Calculations on ordered Ag2ZnIn0.5Ga0.5 (Cmmm, no. 65) (-0.75% axial strain in the [001] direction) with HSE06 yield a lowest optical phonon frequency at Γ (imaginary shown as negative) of 33.98 cm^-1.
Calculations on F10NpTl4 (C2/m, no. 12) with HSE06 yield a calculated Eg (direct) of 0.78 eV.